DFT results

TiPd8Zn2 [C2/m] / r²SCAN / unscreened plasma energy of free electrons: 3.10 eV / least unscreened plasma energy over polarisations: 2.53 eV / plasmonic quality −ε1/ε2 at 633 nm: 0.30 / sunlight absorbed by an opaque piece: 34 % / daylight through a 10 nm film: 15 % / width of hyperbolic range: 0.00 eV
La3YGa4 [P4/mmm] / r²SCAN / lattice constant a: 3.710 Å / lattice constant c: 14.97 Å
In2PoSe2 [#109] / r2SCAN+rVV10 / hole mass (in the ab plane): 2.2 m_e / hole mass (along c): 1.7 m_e
TiBa2S4 [#11], Ti_i defect / r2SCAN+rVV10 with HSE06 band edges / zero phonon line (electron capture at charge +3): 2.04 eV / relaxation energy (electron capture at charge +3): 0.43 eV / mean phonon energy (electron capture at charge +3): 29 meV / classical barrier to nonradiative capture (electron capture at charge +3): 1.51 eV / emission peak if radiative (electron capture at charge +3): 1.61 eV / emission width at 300 K (electron capture at charge +3): 0.37 eV
Ba4CaTe5 [R-3m] / PET-OMat-S (machine-learned potential) / bulk modulus: 29 GPa
Ba2Bi2Si4O13 [C2/c], at 600 K / r²SCAN / lattice thermal conductivity within one 100 nm grain (a): 0.92 W/(m K) / lattice thermal conductivity within one 100 nm grain (b): 1.1 W/(m K) / lattice thermal conductivity within one 100 nm grain (c): 1.3 W/(m K)
AgPtP2O8 [#2] / r²SCAN / elastic constant (C24): -1.0 GPa / elastic constant (C25): 14.4 GPa / elastic constant (C26): 1.6 GPa / elastic constant (C34): 13.4 GPa / elastic constant (C35): 24.7 GPa / elastic constant (C36): 8.9 GPa
Al16Fe7Nb6 [#225], double counting: fixed, bands: pbesol, kelvin: 600 / PBEsol+DMFT at 600 K with a fixed double counting / magnetic ions' share of the states at the poorer edge of the gap by DMFT, taken as 0 if there is no gap or a wide band sets it: 0.00 %
Cd0.625Zn0.375GeP2 [#122], chemically disordered alloy / r²SCAN / mixing energy: 10.8 meV/atom / interaction parameter: 0.185 eV per shared site / density: 4.43 g/cm³ / volume above Vegard's law: 0.0 %
ZnSrAsF [#129], As_F defect, in the growth that favours it most / r2SCAN with HSE06 band edges / formation energy with Fermi level at valence band top (charge +2): 2.76 eV / formation energy with Fermi level at valence band top (charge +1): 3.27 eV / formation energy with Fermi level at valence band top (charge 0): 3.85 eV / formation energy with Fermi level at valence band top (charge -1): 5.16 eV
BiScB2O6 [#148], N_O defect / r2SCAN with HSE06 band edges / unpaired electrons (charge +2): 1 / unpaired electrons (charge +1): 0.00 / unpaired electrons (charge 0): 1 / unpaired electrons (charge -1): 0.00
RbClF6 [#148] / r2SCAN shifted to the HSE06 gap / refractive index at long wavelengths: 1.78 / electronic permittivity: 3.16 / refractive index at 589 nm: 1.84 / birefringence at long wavelengths: 0.010 / birefringence at 589 nm: 0.009 / Abbe number: 16
InCdSrBr5 [#15] / r2SCAN+rVV10 / field gradient Vzz (In): 6.97 ×10²¹ V/m² / field gradient's asymmetry (In): 0.35 / quadrupole coupling size (In): 130 MHz / highest NQR line (In): 21.5 MHz
Mo4SrBa3O16 [#1] / r2SCAN's bands fitted to HSE06's (with spin-orbit coupling) / band gap of the bands used, in HSE06 with spin-orbit coupling: 5.47 eV
Co7Ir5 [#156] / AM05 (remark: not the ground state) / theoretical band gap: 0.00 eV
SnScCuTe2Se [#63] / r²SCAN / theoretical least direct gap with spin-orbit coupling: 0.91 eV
PaPdLiTe3 [#11] / r2SCAN+SOC / valence spin splitting: 0.00 meV / valence spin splitting coefficient α: 0.00 eV Å / conduction spin splitting: 0.00 meV / conduction spin splitting coefficient α: 0.00 eV Å
SnHf5Sb2 [#15], In_Sn defect, 1 in 4 / MS-PBEl / density of states within about 0.4 eV of the Fermi level: 0.683 states/eV per atom
4H-Ag [#194], +2% biaxial strain in the (0001) plane, other dimensions held / GFN1-xTB (tight binding) / lowest optical phonon at the zone centre (negative if imaginary): 45.19 cm⁻¹
WNbCa2O6 [#14] / r2SCAN+U / distance to the next valence band of its spin: 0.04 eV
In3(BF4)2 [R-3m] / r²SCAN / daylight through a 10 nm film: 67 % / width of hyperbolic range: 0.56 eV / mean interband ε2 from 800 to 2500 nm: 2.1
Y3VPt12 [P4/mmm] / r²SCAN / states at Fermi level with spin-orbit coupling: 0.68 per eV per atom / cohesive energy with spin-orbit coupling: 5.79 eV/atom
C8H22I4N2Pb [P21/c] / r2SCAN+rVV10 / mean Bader charge (N): -1.12 e / mean Bader charge (H): 0.14 e / mean Bader charge (Pb): 1.01 e / mean Bader charge (C): 0.09 e / mean Bader charge (I): -0.62 e
Zn20Ni2Zr [#227], Sn at infinite dilution / r²SCAN (remark: it replaces Zn) / heat of solution at saturation: 0.17 eV / change of volume: 7.5 Å³ per solute atom